ordered Sr₀.₅Ca₁.₅HgGe (space group #115) was studied in HSE06, where its excess enthalpy over a mechanical mixture of Fm3̄m Sr₂HgGe and Fm3̄m Ca₂HgGe equals 5.778 meV per atom.